DFT results

r²SCAN+rVV10 gives Ba2Au4InBi3 (P-4m2) an interband imaginary permittivity ε″ at 3 eV of 13 and an interband imaginary permittivity ε″ at 5 eV of 6.7. r2SCAN meta-GGA gives PdYP (Pnma) an interband imaginary permittivity ε″ at 0.5 eV of 7.2, an interband imaginary permittivity ε″ at 0.75 eV of 11, an interband imaginary permittivity ε″ at 1 eV of 12, an interband imaginary permittivity ε″ at 1.25 eV of 9.6, an interband imaginary permittivity ε″ at 1.5 eV of 12 and an interband imaginary permittivity ε″ at 2 eV of 16. r2SCAN meta-GGA predicts that Nb4RuS8 (P63/mmc) has an interband imaginary permittivity ε″ at 3 eV of 9.8 and an interband imaginary permittivity ε″ at 5 eV of 11. r2SCAN meta-GGA gives PtRh2La6N (R3) an interband imaginary permittivity ε″ at 0.5 eV of 69, an interband imaginary permittivity ε″ at 0.75 eV of 44, an interband imaginary permittivity ε″ at 1 eV of 31, an interband imaginary permittivity ε″ at 1.25 eV of 23, an interband imaginary permittivity ε″ at 1.5 eV of 20 and an interband imaginary permittivity ε″ at 2 eV of 14. r2SCAN meta-GGA predicts that AlAgSrGe2 (I-4m2) has an interband imaginary permittivity ε″ at 3 eV of 20 and an interband imaginary permittivity ε″ at 5 eV of 6.6. r2SCAN meta-GGA gives In12RuLa4 (Im-3m) an interband imaginary permittivity ε″ at 0.5 eV of 91, an interband imaginary permittivity ε″ at 0.75 eV of 42, an interband imaginary permittivity ε″ at 1 eV of 48, an interband imaginary permittivity ε″ at 1.25 eV of 30, an interband imaginary permittivity ε″ at 1.5 eV of 27 and an interband imaginary permittivity ε″ at 2 eV of 25. r2SCAN meta-GGA predicts that CuPd6Ta (P4/mmm) has an interband imaginary permittivity ε″ at 3 eV of 18 and an interband imaginary permittivity ε″ at 5 eV of 6.0. r2SCAN meta-GGA gives Cu2CsSe2 (I4/mmm) an interband imaginary permittivity ε″ at 3 eV of 0.41 and an interband imaginary permittivity ε″ at 5 eV of 6.9. r2SCAN meta-GGA predicts that Pt2TiHf (Amm2) has an interband imaginary permittivity ε″ at 3 eV of 11 and an interband imaginary permittivity ε″ at 5 eV of 11. r2SCAN meta-GGA predicts that HfGeS (P4/nmm) has an interband imaginary permittivity ε″ at 0.5 eV of 14, an interband imaginary permittivity ε″ at 0.75 eV of 4.3, an interband imaginary permittivity ε″ at 1 eV of 6.5, an interband imaginary permittivity ε″ at 1.25 eV of 8.3, an interband imaginary permittivity ε″ at 1.5 eV of 12 and an interband imaginary permittivity ε″ at 2 eV of 13. r2SCAN meta-GGA predicts that Sn3AuSr2 (Cm) has an interband imaginary permittivity ε″ at 0.5 eV of 58, an interband imaginary permittivity ε″ at 0.75 eV of 38, an interband imaginary permittivity ε″ at 1 eV of 29, an interband imaginary permittivity ε″ at 1.25 eV of 30, an interband imaginary permittivity ε″ at 1.5 eV of 25 and an interband imaginary permittivity ε″ at 2 eV of 20. r2SCAN meta-GGA gives Pd2Ni4Sc2B (P4/mmm) an interband imaginary permittivity ε″ at 3 eV of 16 and an interband imaginary permittivity ε″ at 5 eV of 6.8.